an optimally tuned hybrid with spin-orbit coupling run on potassium tin telluride K2SnTe2 in Cmc2_1 finished: computed Eg = 2.1 eV
PBEsol run on lanthanum cobalt boride LaCo2B2 in I4/mmm finished: cell volume per atom = 13 Å3/atom
r²SCAN+U+rVV10 run on MoMnTeO6 in P2_12_12 finished: stiffness coefficient c11 = 153 GPa, stiffness coefficient c12 = 75.4 GPa, stiffness coefficient c13 = 37.0 GPa, stiffness coefficient c22 = 148 GPa, stiffness coefficient c23 = 20.1 GPa, stiffness coefficient c33 = 86.8 GPa
r2SCAN run on tantalum chromium silicide Ta2Cr3Si in R-3m finished: first-neighbor distance r(Cr–Cr) = 2.41 angstrom, Cr–Si nearest-neighbor distance = 2.46 angstrom, Ta–Si nearest-neighbor distance = 2.83 angstrom
r²SCAN + SOC run on IrSF in P3m1, conduction-band electrons (remark: The undoped crystal's own electrons and holes change the coefficient by 10 μV/K or more up to 10¹⁸ per cm³ at 900 K, and the second set's often at heavier doping and lower temperature too. Those values hang on the gap, and on giving electrons and holes the same relaxation time. r2SCAN usually makes a gap too narrow. HSE06 gives these bands a gap of 1.90 eV) finished: thermoelectric power at 900 K and a carrier density of 1e+18 cm⁻³ = -634 μV/K, thermoelectric power at 900 K and a carrier density of 1e+19 cm⁻³ = -617 μV/K, thermoelectric power at 900 K and a carrier density of 1e+20 cm⁻³ = -421 μV/K, thermoelectric power at 900 K and a carrier density of 1e+21 cm⁻³ = -223 μV/K
r2SCAN run on Mg5Ag4Sn intermetallic in P4/mmm finished: ε1 at 633 nm = -24, dielectric loss factor ε″ at 633 nm wavelength = 16
r2SCAN run on strontium calcium hafnium oxide SrCa3Hf4O12 in Pm (remark: signs depend on the cell's orientation) finished: electrooptic constant r21 = 0.18 pm/V, electrooptic constant r23 = -0.12 pm/V, electrooptic constant r33 = -0.10 pm/V, electrooptic constant r13 = 0.00 pm/V
HSE06 run on CdCuAgSiS4 in I-4, vacant copper site finished: E(0/-1) - E_VBM = 0.15 eV, E_CBM - E(0/-1) = 1.97 eV
HSE12 run on hafnium telluride Hf5Te4 in I4/m finished: electronic density of states near the Fermi level (within about 0.4 eV) = 0.439 states/eV per atom
r²SCAN+rVV10 with HSE06 band edges run on 2H-tungsten(IV) selenide, substitutional bromine on the selenium site, at the defect's most favorable μ limit finished: ΔEf(q = +1) with the Fermi energy at the VBM = 0.84 eV, ΔEf(q = 0) with the Fermi energy at the VBM = 2.05 eV, ΔEf(q = -1) with the Fermi energy at the VBM = 3.62 eV
r²SCAN+rVV10 run on ZrTeS4 in Pmn2_1 finished: electron effective mass along a = 0.30 m0, electron effective mass along the b axis = 0.47 m0, electron effective mass along [001] = 6.3 m0
r2SCAN run on scandium tin oxide Sc6Sn2O in Fm-3m finished: largest atomic magnetic moment = 0.34 μB, magnetization = 0.29 T, absolute value of the spin polarization at EF = 24 %, energy of the lowest non-ferromagnetic order relative to the ferromagnetic state = 11 meV per magnetic atom
r²SCAN+U run on rubidium sodium manganese fluoride Rb2NaMn3F12 in P-1 finished: hole mass mh at 17° off the b-axis = 3.0 m0, hole effective mass at 13° from [11−1] = 3.6 m0
HSE06+BSE run on BeO in P63/m, at 1.5 GPa finished: binding energy E_bind of the lowest momentum-direct exciton = 0.806 eV, lowest optically allowed excitonic transition energy = 7.561 eV, n(589 nm) with excitonic effects = 1.684 [experiment: BeO (hexagonal, P63mc) at ambient pressure: refractive index = 1.719 (293 K); BeO (wurtzite, P63mc) at ambient pressure: exciton binding energy = 175 meV]
r²SCAN+rVV10 run on MoNi8 intermetallic in I4/mmm finished: largest atomic magnetic moment = 0.34 μB, magnetization = 0.20 T, absolute value of the spin polarization at EF = 52 %, energy of the lowest non-ferromagnetic order relative to the ferromagnetic state = 9 meV per magnetic atom
Boltzmann equation in PET-OMat, on a structure that the potential relaxed and DFT didn't run on magnesium molybdenum nitride MgMoN2 in P6_3/mmc, temperature: 300 finished: Tr(κL)/3 at 300 K (BTE, ML interatomic potential) = 50.59 W/(m K), largest eigenvalue of the κl tensor at 300 K (MLIP + BTE) = 63.15 W/(m K), lattice thermal conductivity along the least conductive direction at 300 K (BTE, machine-learned potential) = 25.46 W/(m K), κL,max/κL,min at 300 K (MLIP, BTE) = 2.48, direction-averaged LTC in the isotopically pure limit at 300 K (MLP-based phonon BTE) = 60.49 W/(m K), MLIP-BTE average phonon linewidth normalized by frequency at 300 K = 0.54 %
r2SCAN run on Mg7Ga3 intermetallic in C2/m finished: cell volume per atom = 20 Å3/atom
PBEsol run on aluminium tetraoxycarbide in Cmc2_1 (remark: doubtful) finished: hole effective mass (harmonic mean over directions) = 5.266 m0
r²SCAN+rVV10 run on C4H3N3O4Zn in Pca2_1 finished: exfoliation energy = 14.2 meV/Å^2, energy of exfoliation = 23 meV per atom, monolayer ionization potential = 6.72 eV, electron affinity EEA of the free-standing monolayer = 3.97 eV
r²SCAN+rVV10 run on potassium cadmium uranium sulfide K2CdUS4 in P2/m finished: net magnetization = 0.2 μB/atom
r²SCAN+U run on radium copper scandium oxide Ra4Cu2Sc2O9 in Fmmm finished: principal EFG component Vzz at the Ra site = 29.5 ×10²¹ V/m², Ra quadrupolar asymmetry parameter ηQ = 0.82, principal EFG component Vzz at the Cu site = 7.19 ×10²¹ V/m², Cu quadrupolar asymmetry parameter ηQ = 0.59, magnitude of the Cu quadrupole coupling constant = 38.2 MHz, frequency of the uppermost Cu NQR line = 20.2 MHz
rVV10 run on ScSb2Se2S2Br in C2/m finished: min. optical phonon freq. at Γ (imag. as negative) = 46.75 1/cm
r2SCAN run on YCu2 in Imma, dilute Ta solute (remark: it replaces Y; with a chemical potential of -0.45 eV for the replaced atom) finished: E_sol relative to the pure solute element = 1.62 eV
r2SCAN run on AmTaO2N in Ama2 finished: mean Bader charge on americium atoms = 1.68 e, mean Bader charge on tantalum atoms = 2.72 e, mean Bader charge on oxygen atoms = -1.37 e, mean Bader charge on nitrogen atoms = -1.66 e
r²SCAN+rVV10 run on Sb2F13 in P-1 finished: cell volume per atom = 14 Å3/atom
r²SCAN+rVV10 with HSE06 band edges run on La3SbS6 in Cmc2_1, sulfur self-interstitial, at the defect's most favorable μ limit (remark: further charges may be stable) finished: formation energy for EF in the middle of the band gap = 0.55 eV
r²SCAN shifted to the HSE06 gap run on Na2SrHfS4 in P2/m finished: refractive index n at 43° from [100] (λ = 589 nm) = 2.28, refractive index n along [010] at λ = 589 nm = 2.50, 589 nm refractive index for polarization 24° off the c-axis = 2.50
r²SCAN with HSE06 band edges run on Ca5Ga6O14 in Cmc21, Si on Ga's site, site 8b at 0.14 0.15 0.74 (remark: further charges may be stable) finished: unpaired-electron count n_unp at a net charge of +1 = 0.00, unpaired-electron count n_unp at a net charge of 0 = 1
r2SCAN run on Sr2ScRh4Sb3 in P-4m2 finished: mean Bader charge on strontium atoms = 1.38 e, mean Bader charge on scandium atoms = 1.49 e, mean Bader charge on rhodium atoms = -0.94 e, mean Bader charge on antimony atoms = -0.17 e
HSE06 run on ordered Sr0.5Ca0.5Rh2 in F-43m finished: computed Eg = 0.0 eV
r2SCAN run on Pb26CsSe26Br in Fm-3m finished: cell volume per atom = 30 Å3/atom
HSE12+SOC run on Ga2Sc3N5 in R3m finished: computed minimum direct band gap = 3.687 eV